{"formula": "scandium gallium oxide ScGaO3", "sg": "No. 15", "xc": "r2SCAN meta-GGA", "electron Fröhlich coupling constant": 1.77, "binding energy of the electron polaron [meV]": 141, "polaron effective mass m*p (electron) [m₀]": 0.75, "hole–LO-phonon Fröhlich coupling αh": 3.93, "binding energy E_pol of a hole polaron [meV]": 325, "polaronic hole mass [m₀]": 7.5}
{"formula": "nickel manganese oxide NiMnO2", "sg": "No. 156", "xc": "r2SCAN meta-GGA", "max. atomic moment [μ_B]": 3.67, "spontaneous magnetization [T]": 0.00, "energy by which FM order is favored over the best competing order [meV per magnetic atom]": -161}